Computed values

Q: What does r2SCAN+rVV10 give for Sr2NF (space group R-3m)?
A: The total spin moment is 0.00 μB per formula unit.

Task: estimate the r2SCAN meta-GGA result for LiMgAgC₄ (space group Cm, no. 8).
Answer: total spin moment 0.00 μB per formula unit

Task: estimate the r2SCAN meta-GGA result for NaAu₃O₄ (space group C2/m, no. 12).
Answer: total spin moment 0.00 μB per formula unit

Q: What does DFT (PBEsol) give for Ti₆Mn₄FeRu (space group I4/mmm, no. 139) (remark: another spin order may be lower)?
A: The total spin moment is 2.04 μB per formula unit.

Q: What does r2SCAN meta-GGA give for Li₂TlBO₄ (space group I-42m, no. 121)?
A: The total spin moment is 0.00 μB per formula unit.

Q: What does DFT (PBEsol) give for MnFePt₆Ni (space group Fmm2, no. 42) (remark: another spin order may be lower)?
A: The total spin moment is 8.78 μB per formula unit.

Q: What does r2SCAN meta-GGA give for Mn₇Si₂B₆ (space group I-4m2, no. 119)?
A: The total spin moment is 9.62 μB per formula unit.

Q: What does r2SCAN meta-GGA give for Y₁₂MgCo₃₅B₂₄ (space group Cmmm, no. 65) (remark: the magnetic order is undecided)?
A: The total spin moment is 3.78 μB per formula unit.

Q: What does r2SCAN+U give for CaNiPtO₄ (space group Imma, no. 74)?
A: The total spin moment is 0.00 μB per formula unit.

Task: estimate the r2SCAN meta-GGA result for KSrSc₆Au₈Ge₈ (space group P31m, no. 157).
Answer: total spin moment 0.00 μB per formula unit

Task: estimate the r2SCAN meta-GGA result for Li₂SrPaF₈ (space group I-4, no. 82).
Answer: total spin moment 1.00 μB per formula unit

Q: What does r2SCAN+rVV10 give for K(HNO₃)₂(NO₃) (space group P1, no. 1)?
A: The total spin moment is 0.00 μB per formula unit.

Task: estimate the r2SCAN meta-GGA result for TiFeIrIn (space group F-43m, no. 216).
Answer: total spin moment 0.00 μB per formula unit

Task: estimate the r2SCAN meta-GGA result for Ru₃O₄ (space group P2/m, no. 10).
Answer: total spin moment 0.05 μB per formula unit

Task: estimate the PW91 result for Hf₄VCr₂N₇ (space group C2/m, no. 12) (remark: another spin order may be lower).
Answer: total spin moment 7.45 μB per formula unit

Q: What does PBE+U give for Li₂FeZrF₈ (space group I-4, no. 82) (remark: another spin order may be lower)?
A: The total spin moment is 4.00 μB per formula unit.